Computed values

We ran r2SCAN+rVV10 on monoclinic CdGaCl5 (C2/c) and found that its principal EFG component Vzz at the Cd site is -10.9 ×10²¹ V/m², its EFG asymmetry parameter η at the Cd site is 0.49, its principal EFG component Vzz at the Ga site is 1.43 ×10²¹ V/m², its EFG asymmetry parameter η at the Ga site is 0.79, its absolute value of the nuclear quadrupole coupling constant of gallium is 5.93 MHz and its highest nuclear quadrupole resonance frequency of gallium is 3.26 MHz.
When alpha-ThSi2-type lanthanum disilicide is calculated with PET-MAD-S 1.6 (machine-learned potential), the lowest zone-center optical phonon frequency (negative if imaginary) is 103.2 cm⁻¹.